Calculated properties

Compound & Space group & Method & Remark & Result \\
\hline
CdSiP2 & P-4m2 & SevenNet-l3i5 (machine-learned potential) & - & unit cell volume 87.00 Å³; number of formula units Z 1 \\
CdBr3 & C2 & PET-MAD-S 1.6 (machine-learned potential) & doubtful: it relaxed to a cell whose proportions differ from the given one's by over 8% & unit cell volume 561.8 Å³; number of atoms in the cell 16 \\
Zr2FeCo3 & P63/mmc & DFT (PBE) & - & unit cell volume (Z = 2) 167.6 Å³ \\
La2ScV & Pmm2 & PET-OMat-S (machine-learned potential) & - & unit cell volume 110.4 Å³; number of atoms in the cell 4; volume per atom 27.59 Å³ \\
InGa4P4Sb & Cm & DFT (PBEsol) & - & unit cell volume 452.2 Å³; number of formula units Z 2 \\
Fr2Ni3S4 & Fmmm & r2SCAN meta-GGA & - & unit cell volume 927.7 Å³; number of formula units Z 4 \\
NbAs2 & C2/m & HISS+SOC & - & unit cell volume 212.1 Å³; number of formula units Z 4; volume per atom 17.67 Å³ \\
PtPd3P & C2/m & r2SCAN meta-GGA & - & unit cell volume 303.0 Å³; number of formula units Z 4 \\
Ti5Te & Cmmm & r2SCAN+SOC & - & unit cell volume 212.2 Å³; number of atoms in the cell 12 \\
Ti2PtCuAl2 & P-6m2 & HSE06 hybrid DFT & - & unit cell volume (Z = 1) 89.77 Å³ \\
wurtzite ZnS & P6_3mc & DFT (PBE) & - & unit cell volume 80.93 Å³; number of formula units Z 2 \\
CaIrIn3Ga & Pmma & r2SCAN meta-GGA & - & unit cell volume 265.7 Å³; number of formula units Z 2 \\